Calculated properties

Formula & Space group & Functional & Result \\
\hline
tetragonal CdZn(SCN)$_4$ & I$\bar{4}$, no. 82 & r2SCAN & mean Bader charge (Cd) 0.97 e; mean Bader charge (Zn) 1.40 e; mean Bader charge (C) 0.62 e; mean Bader charge (N) -1.42 e; mean Bader charge (S) 0.20 e \\
rhombohedral Na$_2$NpI$_6$ & R$\bar{3}$, no. 148 & r2SCAN+rVV10 & mean Bader charge (Na) 0.86 e; mean Bader charge (Np) 1.91 e; mean Bader charge (I) -0.61 e \\
orthorhombic MgIr$_3$ & Cmmm, no. 65 & r2SCAN & mean Bader charge (Mg) 1.63 e; mean Bader charge (Ir) -0.54 e \\
triclinic C$_{12}$H$_9$ClFNO$_3$ & P$\bar{1}$, no. 2 & r2SCAN+rVV10 & mean Bader charge (C) 0.38 e; mean Bader charge (H) 0.15 e; mean Bader charge (O) -1.23 e; mean Bader charge (N) -1.32 e; mean Bader charge (Cl) -0.17 e; mean Bader charge (F) -0.68 e \\
rhombohedral MgNi$_2$WO$_6$ & R3, no. 146 & r2SCAN+U & mean Bader charge (Mg) 1.77 e; mean Bader charge (Ni) 1.33 e; mean Bader charge (W) 3.21 e; mean Bader charge (O) -1.28 e \\
triclinic C$_{16}$H$_{12}$Cl$_4$CuN$_2$O$_5$ & P$\bar{1}$, no. 2 & r2SCAN+rVV10 & mean Bader charge (N) -1.33 e; mean Bader charge (H) 0.21 e; mean Bader charge (Cu) 1.21 e; mean Bader charge (C) 0.38 e; mean Bader charge (O) -1.25 e; mean Bader charge (Cl) -0.23 e \\
USnS4 & C2/m & r2SCAN+rVV10 & mean Bader charge (U) 2.14 e; mean Bader charge (Sn) 1.19 e; mean Bader charge (S) -0.83 e \\
monoclinic Mg$_2$NiGe$_2$ & C2/m, no. 12 & r2SCAN & mean Bader charge (Mg) 1.61 e; mean Bader charge (Ni) -0.79 e; mean Bader charge (Ge) -1.21 e \\
triclinic C$_{14}$H$_{20}$N$_2$S$_2$ & P$\bar{1}$, no. 2 & r2SCAN+rVV10 & mean Bader charge (C) 0.11 e; mean Bader charge (H) 0.04 e; mean Bader charge (N) -1.17 e; mean Bader charge (S) 0.04 e \\
orthorhombic LaPt$_2$Si & Cmcm, no. 63 & r2SCAN & mean Bader charge (La) 1.67 e; mean Bader charge (Pt) -1.34 e; mean Bader charge (Si) 1.01 e \\
monoclinic Mg$_8$In$_2$Ga & C2/m, no. 12 & r2SCAN & mean Bader charge (Mg) 1.02 e; mean Bader charge (In) -2.44 e; mean Bader charge (Ga) -3.29 e \\
tetragonal Ni$_7$InAs$_2$ & I4/mmm, no. 139 & r2SCAN & mean Bader charge (Ni) 0.00 e; mean Bader charge (In) 0.52 e; mean Bader charge (As) -0.26 e \\
triclinic C$_{13}$H$_{14}$AgClN$_2$O$_4$S$_2$ & P$\bar{1}$, no. 2 & r2SCAN+rVV10 & mean Bader charge (Ag) 0.61 e; mean Bader charge (C) 0.12 e; mean Bader charge (O) -1.05 e; mean Bader charge (N) -1.29 e; mean Bader charge (H) 0.08 e; mean Bader charge (S) 0.12 e \\
monoclinic Pb$_2$ZnO$_2$Br$_2$ & C2/m, no. 12 & r2SCAN+rVV10 & mean Bader charge (Pb) 1.31 e; mean Bader charge (Zn) 1.21 e; mean Bader charge (O) -1.24 e; mean Bader charge (Br) -0.68 e \\
BiSc6Se3S2 & C2/m & r2SCAN & mean Bader charge (Bi) -1.51 e; mean Bader charge (Sc) 1.58 e; mean Bader charge (Se) -1.48 e; mean Bader charge (S) -1.76 e \\
monoclinic C$_6$H$_{11}$Cl$_3$O$_2$ & P2$_1$, no. 4 & r2SCAN+rVV10 & mean Bader charge (C) 0.23 e; mean Bader charge (H) 0.17 e; mean Bader charge (O) -1.19 e; mean Bader charge (Cl) -0.29 e \\